Calculated properties

formula	space group	system	functional	result
WS2	P63/mmc	+2.4% biaxial strain in the (0001) plane, other dimensions held	PBE+D3(BJ)	static εr 11.8
Al2NP	P3m1	-	PBE	lowest zone-center optical phonon frequency (negative if imaginary) 149.4 cm^-1